With DFT-r2SCAN, we obtain for YAgW₂O₈ [C2/m, #12] a Raman shift of the strongest line of 938 cm-1, an area % of the strongest Raman peak of 24, a Raman efficiency of the strongest peak of 440 ×10⁻⁹ per cm per sr, a total Raman scattering efficiency of 1800 ×10⁻⁹ per cm per sr and a mean ε∞ of 4.46.
Calculations on Na₃Sr(CO₃)(PO₄) [P2₁, #4] with DFT-r2SCAN yield a Raman shift of the strongest line of 946 cm-1, an area % of the strongest Raman peak of 26, a Raman efficiency of the strongest peak of 25 ×10⁻⁹ per cm per sr, a total Raman scattering efficiency of 95 ×10⁻⁹ per cm per sr and a mean ε∞ of 2.42.
Calculations on SrCa₂WO₆ [R3, #146] with DFT-r2SCAN yield a Raman shift of the strongest line of 783 cm-1, an area % of the strongest Raman peak of 30, a Raman efficiency of the strongest peak of 160 ×10⁻⁹ per cm per sr, a total Raman scattering efficiency of 510 ×10⁻⁹ per cm per sr and a mean ε∞ of 3.78.
With DFT-r2SCAN, we obtain for K₃Cu₃P₂ [R-3m, #166] a Raman shift of the strongest line of 331 cm-1, an area % of the strongest Raman peak of 84, a Raman efficiency of the strongest peak of 1000 ×10⁻⁹ per cm per sr, a total Raman scattering efficiency of 1200 ×10⁻⁹ per cm per sr and a mean ε∞ of 6.74.
Calculations on scheelite-type BaMoO4 [I41/a] with DFT-r2SCAN yield a Raman shift of the strongest line of 907 cm-1, an area % of the strongest Raman peak of 32, a Raman efficiency of the strongest peak of 250 ×10⁻⁹ per cm per sr, a total Raman scattering efficiency of 780 ×10⁻⁹ per cm per sr and a mean ε∞ of 3.38.
With r2SCAN+rVV10 and r2SCAN, we obtain for Ba6AsP3 [R3] a Raman shift of the strongest line of 82 cm-1, an area % of the strongest Raman peak of 44, a Raman efficiency of the strongest peak of 2200 ×10⁻⁹ per cm per sr, a total Raman scattering efficiency of 5000 ×10⁻⁹ per cm per sr and a mean ε∞ of 6.65.
With DFT-r2SCAN, we obtain for CaLaMgTaO₆ [Pc, #7] a Raman shift of the strongest line of 777 cm-1, an area % of the strongest Raman peak of 19, a Raman efficiency of the strongest peak of 93 ×10⁻⁹ per cm per sr, a total Raman scattering efficiency of 480 ×10⁻⁹ per cm per sr and a mean ε∞ of 4.16.
Calculations on Ga₂Te₅ [I4/m, #87] with r2SCAN+rVV10 and r2SCAN yield a Raman shift of the strongest line of 97 cm-1, an area % of the strongest Raman peak of 45, a Raman efficiency of the strongest peak of 41000 ×10⁻⁹ per cm per sr, a total Raman scattering efficiency of 92000 ×10⁻⁹ per cm per sr and a mean ε∞ of 13.07.
Calculations on Mg2ZnWN4 [I-42m] with DFT-r2SCAN yield a Raman shift of the strongest line of 903 cm-1, an area % of the strongest Raman peak of 67, a Raman efficiency of the strongest peak of 480 ×10⁻⁹ per cm per sr, a total Raman scattering efficiency of 720 ×10⁻⁹ per cm per sr and a mean ε∞ of 5.21.
With DFT-r2SCAN, we obtain for SrSnF6 [Fm-3m] a Raman shift of the strongest line of 615 cm-1, an area % of the strongest Raman peak of 65, a Raman efficiency of the strongest peak of 30 ×10⁻⁹ per cm per sr, a total Raman scattering efficiency of 46 ×10⁻⁹ per cm per sr and a mean ε∞ of 1.79.
With DFT-r2SCAN, we obtain for Ba₂TiOF₆ [Cc, #9] a Raman shift of the strongest line of 660 cm-1, an area % of the strongest Raman peak of 28, a Raman efficiency of the strongest peak of 270 ×10⁻⁹ per cm per sr, a total Raman scattering efficiency of 970 ×10⁻⁹ per cm per sr and a mean ε∞ of 2.74.
Calculations on Ba₂SnS₄ [Ama2, #40] with r2SCAN+rVV10 and r2SCAN yield a Raman shift of the strongest line of 330 cm-1, an area % of the strongest Raman peak of 45, a Raman efficiency of the strongest peak of 1300 ×10⁻⁹ per cm per sr, a total Raman scattering efficiency of 2900 ×10⁻⁹ per cm per sr and a mean ε∞ of 4.71.
With DFT-r2SCAN, we obtain for MgGaON [Pca2₁, #29] a Raman shift of the strongest line of 325 cm-1, an area % of the strongest Raman peak of 37, a Raman efficiency of the strongest peak of 76 ×10⁻⁹ per cm per sr, a total Raman scattering efficiency of 210 ×10⁻⁹ per cm per sr and a mean ε∞ of 4.03.
Calculations on half-Heusler LiGaSi with DFT-r2SCAN yield a Raman shift of the strongest line of 326 cm-1, an area % of the strongest Raman peak of 83, a Raman efficiency of the strongest peak of 14000 ×10⁻⁹ per cm per sr, a total Raman scattering efficiency of 17000 ×10⁻⁹ per cm per sr and a mean ε∞ of 17.37.
Calculations on YWN3 [R3c] with DFT-r2SCAN yield a Raman shift of the strongest line of 343 cm-1, an area % of the strongest Raman peak of 19, a Raman efficiency of the strongest peak of 7700 ×10⁻⁹ per cm per sr, a total Raman scattering efficiency of 39000 ×10⁻⁹ per cm per sr and a mean ε∞ of 10.84.
Calculations on Ca₄PtO₆ [R-3c, #167] with DFT-r2SCAN yield a Raman shift of the strongest line of 628 cm-1, an area % of the strongest Raman peak of 33, a Raman efficiency of the strongest peak of 360 ×10⁻⁹ per cm per sr, a total Raman scattering efficiency of 1100 ×10⁻⁹ per cm per sr and a mean ε∞ of 4.33.
With r2SCAN+rVV10 and r2SCAN, we obtain for Ag₂MgGeSe₄ [I-4, #82] a Raman shift of the strongest line of 204 cm-1, an area % of the strongest Raman peak of 49, a Raman efficiency of the strongest peak of 11000 ×10⁻⁹ per cm per sr, a total Raman scattering efficiency of 22000 ×10⁻⁹ per cm per sr and a mean ε∞ of 7.15.
Calculations on hcp Al [P63/mmc] with DFT-r2SCAN yield a Raman shift of the strongest line of 161 cm-1.
With r2SCAN+rVV10 and r2SCAN, we obtain for CsHoSiS₄ [P2₁2₁2₁, #19] a Raman shift of the strongest line of 408 cm-1, an area % of the strongest Raman peak of 39, a Raman efficiency of the strongest peak of 340 ×10⁻⁹ per cm per sr, a total Raman scattering efficiency of 870 ×10⁻⁹ per cm per sr and a mean ε∞ of 4.33.
Calculations on vuagnatite (CaAlSiO₄(OH)) with DFT-r2SCAN yield a Raman shift of the strongest line of 2694 cm-1, an area % of the strongest Raman peak of 32, a Raman efficiency of the strongest peak of 41 ×10⁻⁹ per cm per sr, a total Raman scattering efficiency of 130 ×10⁻⁹ per cm per sr and a mean ε∞ of 2.99.
With DFT-r2SCAN, we obtain for CsIn₃F₁₀ [Pmma, #51] a Raman shift of the strongest line of 121 cm-1, an area % of the strongest Raman peak of 29, a Raman efficiency of the strongest peak of 18 ×10⁻⁹ per cm per sr, a total Raman scattering efficiency of 60 ×10⁻⁹ per cm per sr and a mean ε∞ of 2.33.
With DFT-r2SCAN, we obtain for BaMgTe₂O₇ [Ama2, #40] a Raman shift of the strongest line of 803 cm-1, an area % of the strongest Raman peak of 15, a Raman efficiency of the strongest peak of 140 ×10⁻⁹ per cm per sr, a total Raman scattering efficiency of 940 ×10⁻⁹ per cm per sr and a mean ε∞ of 3.76.